First-principles data

DFT (r2SCAN) run on lambda-NdBO3 finished: unit-cell volume = 235.0 Å³, number of atoms in the cell = 20
PBE+D3(BJ) run on Bi2S3 (space group C2/m) finished: unit-cell volume = 255.1 Å³, number of atoms in the cell = 10, volume per atom = 25.51 Å³
DFT-PBEsol run on RbTlS5 (space group Cm) finished: unit-cell volume = 376.3 Å³, number of formula units Z = 2
DFT (r2SCAN) run on CuB2AsS2 (space group I-4m2) finished: unit-cell volume = 169.2 Å³, number of atoms in the cell = 12
DFT (LDA) run on SbScSe2Te (space group R3m) finished: unit-cell volume (hexagonal axes, Z = 3) = 385.3 Å³
DFT (r2SCAN) run on VCl3 (space group R-3c) finished: unit-cell volume (hexagonal axes) = 510.7 Å³, number of atoms in the cell = 24
DFT (r2SCAN) run on Ca2Pd2Bi (space group Immm) finished: unit-cell volume = 235.0 Å³, number of atoms in the cell = 10, volume per atom = 23.50 Å³
r2SCAN+U run on LiOsMoO6 (space group P4_2nm) finished: unit-cell volume = 195.1 Å³, number of formula units Z = 2, volume per atom = 10.84 Å³
DFT-PBEsol run on KFeF3 (space group P4/mmm) finished: unit-cell volume = 67.78 Å³, number of atoms in the cell = 5
DFT-PBEsol run on ZrCrGe (space group I4/mmm) finished: unit-cell volume (Z = 4) = 190.7 Å³
HSE03 run on YRhSi (space group P4/nmm) finished: unit-cell volume = 112.5 Å³, number of atoms in the cell = 6
DFT-PBEsol run on Hf2MnSe4 (space group C2/m) finished: unit-cell volume (Z = 2) = 286.4 Å³